BaSr2Zn2Ga2 (R-3m) was studied in r2SCAN+rVV10, where its 450 nm reflectance equals 32 %, its 550 nm reflectance equals 59 %, its 633 nm reflectance equals 64 % and its 650 nm reflectance equals 65 %. Within r2SCAN meta-GGA, YAg4Si2 (Cmmm) is found to have a 450 nm reflectance of 45 %, a 550 nm reflectance of 46 %, a 633 nm reflectance of 56 % and a 650 nm reflectance of 58 %. Within r2SCAN meta-GGA, BaCuSn2 (Cmmm) is found to have a 450 nm reflectance of 46 %, a 550 nm reflectance of 46 %, a 633 nm reflectance of 49 % and a 650 nm reflectance of 50 %. Within r2SCAN meta-GGA, SrCo4Si6 (I-42m) is found to have a 450 nm reflectance of 51 %, a 550 nm reflectance of 49 %, a 633 nm reflectance of 48 % and a 650 nm reflectance of 48 %. TaVCr (Imma) was studied in r2SCAN meta-GGA, where its 450 nm reflectance equals 64 %, its 550 nm reflectance equals 63 %, its 633 nm reflectance equals 63 % and its 650 nm reflectance equals 64 %. YIrAl (Pnma) was studied in r2SCAN meta-GGA, where its 450 nm reflectance equals 55 %, its 550 nm reflectance equals 47 %, its 633 nm reflectance equals 53 % and its 650 nm reflectance equals 54 %. Sc3S4 (C2/m) was studied in r2SCAN meta-GGA, where its 450 nm reflectance equals 25 %, its 550 nm reflectance equals 16 %, its 633 nm reflectance equals 11 % and its 650 nm reflectance equals 11 %. Within r2SCAN meta-GGA, Hf4AgAuN2 (Amm2) is found to have a 450 nm reflectance of 51 %, a 550 nm reflectance of 55 %, a 633 nm reflectance of 56 % and a 650 nm reflectance of 56 %. cubic double perovskite barium bismuthate was studied in r2SCAN meta-GGA, where its 450 nm reflectance equals 12 %, its 550 nm reflectance equals 6 %, its 633 nm reflectance equals 20 % and its 650 nm reflectance equals 25 %. Within r2SCAN meta-GGA, LaYMg2Au4 (R-3m) is found to have a 450 nm reflectance of 41 %, a 550 nm reflectance of 60 %, a 633 nm reflectance of 66 % and a 650 nm reflectance of 67 %. Zr2RhAl3 (R-3m) was studied in r2SCAN meta-GGA, where its 450 nm reflectance equals 48 %, its 550 nm reflectance equals 53 %, its 633 nm reflectance equals 60 % and its 650 nm reflectance equals 61 %. MnFeSi2 (P4/mmm) was studied in r2SCAN meta-GGA, where its 450 nm reflectance equals 50 %, its 550 nm reflectance equals 43 %, its 633 nm reflectance equals 39 % and its 650 nm reflectance equals 39 %. Within r2SCAN meta-GGA, Sc4GeC2Bi (P-6m2) is found to have a 450 nm reflectance of 47 %, a 550 nm reflectance of 51 %, a 633 nm reflectance of 54 % and a 650 nm reflectance of 54 %. Within r2SCAN meta-GGA, La2Ga3 (Cmcm) is found to have a 450 nm reflectance of 48 %, a 550 nm reflectance of 51 %, a 633 nm reflectance of 49 % and a 650 nm reflectance of 49 %. Within r2SCAN meta-GGA, LaRhZn3 (P2_1/m) is found to have a 450 nm reflectance of 52 %, a 550 nm reflectance of 55 %, a 633 nm reflectance of 56 % and a 650 nm reflectance of 57 %. Within r2SCAN meta-GGA, Sr5Ga2Al3Sn (P-6m2) is found to have a 450 nm reflectance of 50 %, a 550 nm reflectance of 52 %, a 633 nm reflectance of 53 % and a 650 nm reflectance of 52 %. Within r2SCAN meta-GGA, TaCrB4 (P6/mmm) is found to have a 450 nm reflectance of 49 %, a 550 nm reflectance of 55 %, a 633 nm reflectance of 63 % and a 650 nm reflectance of 63 %. ZrPd14In (P4/mmm) was studied in r2SCAN meta-GGA, where its 450 nm reflectance equals 60 %, its 550 nm reflectance equals 60 %, its 633 nm reflectance equals 62 % and its 650 nm reflectance equals 63 %. Within r2SCAN meta-GGA, hcp yttrium is found to have a 450 nm reflectance of 55 %, a 550 nm reflectance of 54 %, a 633 nm reflectance of 52 % and a 650 nm reflectance of 50 %. Within r2SCAN meta-GGA, Hf2IrGe (P2_1/m) is found to have a 450 nm reflectance of 43 %, a 550 nm reflectance of 47 %, a 633 nm reflectance of 50 % and a 650 nm reflectance of 50 %. Within r2SCAN meta-GGA, Ba3In2Al2 (C2/m) is found to have a 450 nm reflectance of 47 %, a 550 nm reflectance of 42 %, a 633 nm reflectance of 46 % and a 650 nm reflectance of 47 %. Ba2Pt5Ag5 (Pmmm) was studied in r2SCAN meta-GGA, where its 450 nm reflectance equals 54 %, its 550 nm reflectance equals 56 %, its 633 nm reflectance equals 56 % and its 650 nm reflectance equals 57 %. Within r2SCAN meta-GGA, Mn2RhSi (I-4m2) is found to have a 450 nm reflectance of 51 %, a 550 nm reflectance of 53 %, a 633 nm reflectance of 54 % and a 650 nm reflectance of 54 %. Within r2SCAN meta-GGA, YSc2Ag (P4mm) is found to have a 450 nm reflectance of 46 %, a 550 nm reflectance of 50 %, a 633 nm reflectance of 53 % and a 650 nm reflectance of 54 %. MgAgP (P6_3/mmc) was studied in r2SCAN meta-GGA, where its 450 nm reflectance equals 49 %, its 550 nm reflectance equals 50 %, its 633 nm reflectance equals 46 % and its 650 nm reflectance equals 45 %. Ru2GaSn (P4/mmm) was studied in r2SCAN meta-GGA, where its 450 nm reflectance equals 44 %, its 550 nm reflectance equals 47 %, its 633 nm reflectance equals 41 % and its 650 nm reflectance equals 40 %. Within r2SCAN meta-GGA, MgAu4Zn2Ga (R-3m) is found to have a 450 nm reflectance of 80 %, a 550 nm reflectance of 75 %, a 633 nm reflectance of 75 % and a 650 nm reflectance of 76 %. Within r2SCAN meta-GGA, Y3Mg3Ir2Zn (P-62m) is found to have a 450 nm reflectance of 57 %, a 550 nm reflectance of 59 %, a 633 nm reflectance of 62 % and a 650 nm reflectance of 63 %. Ba2RhPdGa6 (R-3m) was studied in r2SCAN meta-GGA, where its 450 nm reflectance equals 56 %, its 550 nm reflectance equals 59 %, its 633 nm reflectance equals 54 % and its 650 nm reflectance equals 53 %. Within r2SCAN meta-GGA, Sr2Ga7Sn (P-4m2) is found to have a 450 nm reflectance of 64 %, a 550 nm reflectance of 58 %, a 633 nm reflectance of 59 % and a 650 nm reflectance of 59 %. Within r2SCAN meta-GGA, SrPt2P2 (P4/nmm) is found to have a 450 nm reflectance of 35 %, a 550 nm reflectance of 46 %, a 633 nm reflectance of 55 % and a 650 nm reflectance of 56 %. Zr4Rh7Ge6 (Im-3m) was studied in r2SCAN meta-GGA, where its 450 nm reflectance equals 51 %, its 550 nm reflectance equals 55 %, its 633 nm reflectance equals 51 % and its 650 nm reflectance equals 53 %.